r2SCAN gives lanthanum americium nitride (La₄AmN₅) [I4, tetragonal] a nearest neighbours (Am–N) of 2.30 Å and a nearest neighbours (La–N) of 2.52 Å.
r²SCAN+rVV10 predicts that francium platinum iodide (Fr₂PtI₆) [Fm-3m, cubic] has an electron effective mass of 0.40 electron masses.
LDA predicts that niobium oxide (Nb₂O₅) [Pmma, orthorhombic] (remark: doubtful: it includes the strain energy of another functional's geometry) has a formation energy of -3.01 eV per atom. Measurements on Nb2O5 (phase not stated) find a formation enthalpy of -1940 kJ/mol, or -2.87 eV/atom (298 K).
r2SCAN gives barium silver germanide (Ba₃Ag₄Ge₄) [Immm, orthorhombic] a colour CIELAB (L*) of 70, a colour CIELAB (a*) of 5, a colour CIELAB (b*) of 1 and a colour CIELAB (C*) of 5.
r²SCAN+rVV10 shifted to the HSE06 gap gives C₁₆H₂₁BrO [P2₁, monoclinic] an onset of direct absorption at 1 per μm of 4.85 eV, a calculated onset above band gap of 0.25 eV, an onset of direct absorption at 10 per μm of 4.89 eV, a direct absorption at 589 nm of 0.00 per μm and an efficiency of an ideal solar cell 0.5 μm thick by direct absorption of 0.0 %.
r2SCAN predicts that gold phosphide (Au₃P) [Pmmn, orthorhombic] has an interband ε2 (3 eV) of 10 and an interband ε2 (5 eV) of 7.4.
r2SCAN predicts that intermetallic YRh₂Zn₃ [P6/mmm, hexagonal] has a nearest neighbours (Rh–Zn) of 2.57 Å and a nearest neighbours (Y–Rh) of 3.03 Å.
r2SCAN gives intermetallic Pd₅Cu₂Au₅ [C2/m, monoclinic] a reflectance (450 nm) of 53 %, a reflectance (550 nm) of 59 %, a reflectance (633 nm) of 63 % and a reflectance (650 nm) of 63 %.
r2SCAN predicts that gold gallium phosphide (Au₅GaP) [P4/mmm, tetragonal] has a density of states within about 0.2 eV of the Fermi level of 0.324 states/eV per atom.
r²SCAN+rVV10 gives C₁₂H₁₂CdI₂N₆ [P-1, triclinic] an elastic constant (C45) of -5.5 GPa, an elastic constant (C46) of 2.1 GPa and an elastic constant (C56) of -0.8 GPa.
r2SCAN predicts that zinc gallium oxide (ZnGa₂O₂) [P6₃/mmc, hexagonal] has a density of 5.66 g/cm³, an energy above competing phases of 360 meV/atom, a cohesive energy of 3.62 eV/atom and a states at Fermi level of 0.30 per eV per atom.
r²SCAN+rVV10 gives C7H4N3OTl [P-1] a calculated least direct gap with spin-orbit coupling of 2.20 eV.
r2SCAN predicts that SrAl2O4 [P6122] has a shear modulus of 46.0 GPa, a Young's modulus of 119 GPa, a Poisson ratio of 0.29, a density of 3.56 g/cm³, a hydrostatic bulk modulus of 95.2 GPa and a universal anisotropy index of 0.08.
r2SCAN predicts that NiCu5Ge2 [Pbam] has a quadrupole coupling size (Ge) of 13.2 MHz and a highest NQR line (Ge) of 2.18 MHz.
r2SCAN predicts that gallium aluminum oxide (Ga₃AlO₆) [R-3, rhombohedral] has a shear modulus of 115 GPa, a Young's modulus of 296 GPa, a Poisson ratio of 0.29, a density of 5.90 g/cm³, a hydrostatic bulk modulus of 239 GPa and a universal anisotropy index of 0.31.
r²SCAN with HSE06 band edges predicts that a fluorine atom occupying an oxygen lattice site (F(O)) in Ca₂VO₄Cl [Pbcm, orthorhombic] (Wyckoff 8e, fractional coordinates (0.21, 0.57, 0.03), defect formation energy minimized over allowed chemical potentials) (remark: further charges may be stable) has a formation energy with Fermi level at valence band top (charge +1) of -1.92 eV and a formation energy with Fermi level at valence band top (charge 0) of 1.19 eV.
r²SCAN+U gives Ba₂MnV₂O₈(OH) [P2₁/m, monoclinic] (evaluated at temperature T = 300 K) a lattice thermal conductivity within one 100 nm grain (a) of 1.1 W/(m K), a lattice thermal conductivity within one 100 nm grain (b) of 1.4 W/(m K) and a lattice thermal conductivity within one 100 nm grain (c) of 1.2 W/(m K).
r2SCAN predicts that calcium yttrium gold silicide (CaYAuSi₃) [Fmmm, orthorhombic] has a formation energy of -0.74 eV per atom.
r²SCAN with HSE06 band edges gives a tantalum atom occupying a molybdenum lattice site (TaMo) in molybdenum oxide (MoO₃) [Pna2₁, orthorhombic] (defect formation energy minimized over growth conditions) a formation energy with Fermi level at valence band top (charge 0) of 2.29 eV and a formation energy with Fermi level at valence band top (charge -1) of 3.21 eV.
r2SCAN predicts that Zn2SiF8 [C2/m] has a rms displacement at 298 K (Zn, a) of 0.083 Å, a rms displacement at 298 K (Zn, b) of 0.091 Å, a rms displacement at 298 K (Zn, c) of 0.103 Å, a rms displacement at 298 K (Si, a) of 0.077 Å, a rms displacement at 298 K (Si, b) of 0.074 Å and a rms displacement at 298 K (Si, c) of 0.086 Å.
r2SCAN predicts that calcium titanium vanadium nitride (Ca₃Ti₂VN₆) [P2₁/m, monoclinic] has a largest atomic moment of 0.49 μB, a magnetisation of 0.00 T, a size of the spin polarisation at Fermi level of 0.00 % and a lead of parallel spins over the best other order of -23 meV per magnetic atom.
r²SCAN+rVV10 gives sodium cerium cadmium selenide (Na₂CeCdSe₄) [P2/m, monoclinic] an electron density of states mass of 39 m_e, an effective density of conduction states at 300 K of 6.2e+21 per cm³, a distance to the next conduction band of 0.00 eV, a hole mass of 1.2 m_e, a hole density of states mass of 3.9 m_e and an effective density of valence states at 300 K of 1.9e+20 per cm³.
r2SCAN predicts that zinc molybdenum oxide (ZnMo₂O₇) [P2₁, monoclinic] (remark: signs depend on the cell's orientation) has a Pockels coefficient (r22) of -10.8 pm/V, a Pockels coefficient (r52) of 2.83 pm/V, a Pockels coefficient (r12) of -2.20 pm/V, a Pockels coefficient (r61) of -1.43 pm/V, a Pockels coefficient (r32) of -1.06 pm/V and a Pockels coefficient (r43) of -0.96 pm/V.
r2SCAN gives strontium zinc tin germanide (SrZn₂SnGe) [I4mm, tetragonal] a formation energy of -0.38 eV per atom.
r2SCAN predicts that manganese rhodium germanide (MnRhGe) [Ima2, orthorhombic] (remark: metallic, and in good metals electrons carry most of the heat) has a bulk over shear modulus of 2.46, a longitudinal sound speed of 5.25 km/s, a transverse sound speed of 2.70 km/s, a mean sound speed of 3.02 km/s, a Debye temperature of 367 K and a minimum lattice thermal conductivity of 0.99 W/(m K).
r²SCAN+rVV10 predicts that Rb₂BrF [P4/nmm, tetragonal] has an electron effective mass of 0.46 electron masses.
r2SCAN gives Ga₃NSb₂ [Cm, monoclinic] a volume of 21.8 Å³ per atom.
r²SCAN+rVV10 predicts that Tl2CeAcS4 [P2/m] has a nearest neighbours (Ce–S) of 2.87 Å, a nearest neighbours (Ac–S) of 2.97 Å and a nearest neighbours (Tl–S) of 3.23 Å.
r2SCAN gives Sc₅CO₅ [C2/m, monoclinic] a shear modulus of 117 GPa, a Young's modulus of 285 GPa, a Poisson ratio of 0.22, a density of 4.01 g/cm³, a hydrostatic bulk modulus of 170 GPa and a universal anisotropy index of 0.08.
r2SCAN gives sodium tantalum sulfide (NaTaS₃) [C2/c, monoclinic] a mean Bader basin volume (Na) of 9.3 Å³, a mean Bader basin volume (Ta) of 12.0 Å³ and a mean Bader basin volume (S) of 30.6 Å³.
r²SCAN on a learned potential's paths predicts that interstitial barium (Baᵢ) diffusion in cubic perovskite BaTiO₃ (ion charge: 2, path: the easiest) has a migration barrier of 0.11 eV.
HSE06 predicts that a nitrogen atom occupying an oxygen lattice site (NO) in orthorhombic-I HfO₂ (Wyckoff site 8c, atomic coordinates 0.13, 0.71, 0.37) has a transition level above valence band (+3/+2) of 1.60 eV, a transition level below conduction band (+3/+2) of 4.37 eV, a transition level above valence band (0/-1) of 2.40 eV and a transition level below conduction band (0/-1) of 3.56 eV.